First-principles data

Within r2SCAN meta-GGA, Ba$_{2}$AuGa$_{3}$Sn$_{4}$ in P-4m2, No. 115 is found to have a Ga 4p orbital occupancy per atom of 2.3, a centroid of the occupied Ga 4p PDOS (E$_{F}$ = 0) of -3.62 eV, a Sn 5s orbital occupancy per atom of 1.4, a centroid of the occupied Sn 5s PDOS (E$_{F}$ = 0) of -7.39 eV, a Sn 5p orbital occupancy per atom of 2.9 and a centroid of the occupied Sn 5p PDOS (E$_{F}$ = 0) of -3.02 eV.

Within r2SCAN+U, LaNiF$_{7}$ in P2$_{1}$/c, No. 14 is found to have a La 5d orbital occupancy per atom of 0.8, a mean energy of the filled lanthanum 5d states measured from the valence band edge of -2.11 eV, a La 4f orbital occupancy per atom of 0.2, a mean energy of the filled lanthanum 4f states measured from the valence band edge of -1.28 eV, a Ni 3d orbital occupancy per atom of 7.7 and a mean energy of the filled nickel 3d states measured from the valence band edge of -3.69 eV.

Within r2SCAN meta-GGA, Sc$_{2}$IrGa$_{3}$ in P6$_{3}$/mmc, No. 194 is found to have a Ga 4p orbital occupancy per atom of 2.5 and a centroid of the occupied Ga 4p PDOS (E$_{F}$ = 0) of -3.78 eV.

Within r2SCAN+rVV10, Y$_{4}$BiAs$_{2}$Te in P2/m, No. 10 is found to have an Y 4d orbital occupancy per atom of 2.0, a Bi 6s orbital occupancy per atom of 1.6, a centroid of the occupied Bi 6s PDOS (E$_{F}$ = 0) of -11.09 eV, a Bi 6p orbital occupancy per atom of 3.9, a centroid of the occupied Bi 6p PDOS (E$_{F}$ = 0) of -2.48 eV and an As 4s orbital occupancy per atom of 1.5.

Within r2SCAN+rVV10, TlCdScTe$_{3}$ in P2$_{1}$/m, No. 11 is found to have a Tl 6s orbital occupancy per atom of 1.9, a mean energy of the filled thallium 6s states measured from the valence band edge of -5.13 eV, a Tl 6p orbital occupancy per atom of 1.1, a Cd 4d orbital occupancy per atom of 10, a mean energy of the filled cadmium 4d states measured from the valence band edge of -9.12 eV and a Sc 3d orbital occupancy per atom of 1.7.

AgIrAsO$_{6}$ in P-31c, No. 163 was studied in r2SCAN meta-GGA, where its As 4p orbital occupancy per atom equals 1.1, its centroid of the occupied As 4p PDOS (E$_{F}$ = 0) equals -6.57 eV, its O 2p orbital occupancy per atom equals 4.8 and its centroid of the occupied O 2p PDOS (E$_{F}$ = 0) equals -4.09 eV.

K$_{2}$ZnP$_{2}$O$_{7}$ in P4$_{2}$/mnm, No. 136 was studied in r2SCAN meta-GGA, where its O 2p orbital occupancy per atom equals 5.1 and its mean energy of the filled oxygen 2p states measured from the valence band edge equals -2.71 eV.

La$_{6}$CoIrPt$_{2}$ in R3, No. 146 was studied in r2SCAN meta-GGA, where its La 5d orbital occupancy per atom equals 2.1, its centroid of the occupied La 5d PDOS (E$_{F}$ = 0) equals -2.18 eV, its La 4f orbital occupancy per atom equals 0.2, its centroid of the occupied La 4f PDOS (E$_{F}$ = 0) equals -2.06 eV, its Co 3d orbital occupancy per atom equals 8.0 and its centroid of the occupied Co 3d PDOS (E$_{F}$ = 0) equals -1.46 eV.